## Sc2MnPt (Fm-3m)
r2SCAN results
cell volume V: 292.8 Å³
number of formula units Z: 4
volume per atom: 18.30 Å³

## RuIrNiCu (Pmm2)
PBE results
cell volume V: 51.74 Å³
number of formula units Z: 1

## PtSnSe (P213)
MACE-MPA-0 (machine-learned potential) results
cell volume V (12 atoms): 259.0 Å³

## NbCoRu2 (Amm2)
r2SCAN results
cell volume V: 222.6 Å³
number of atoms in the cell: 16

## InAl3P3Sb (P3m1)
r2SCAN results
cell volume V: 191.0 Å³
number of formula units Z: 1

## cubic CdS (F-43m)
TM results
cell volume V: 201.6 Å³
number of formula units Z: 4

## Au2ZnSnSe3S (Cm)
HSE06 results
cell volume V: 405.1 Å³
number of formula units Z: 2

## Sc2PoS2 (Immm)
r2SCAN+rVV10 results
cell volume V (Z = 2): 256.0 Å³